Calculated properties

crystal; symmetry; case; functional; result
La2NSeF; C2/m; holes; HSE06 + SOC; "thermopower at 600 K for a doping level of 1e+18 cm⁻³ 757 μV K⁻¹; thermopower at 600 K for a doping level of 1e+19 cm⁻³ 559 μV K⁻¹; thermopower at 600 K for a doping level of 1e+20 cm⁻³ 361 μV K⁻¹; thermopower at 600 K for a doping level of 1e+21 cm⁻³ 163 μV K⁻¹"
MgCdHg2Se4; Fmm2; -; TPSSh; calculated energy band gap 0.99 eV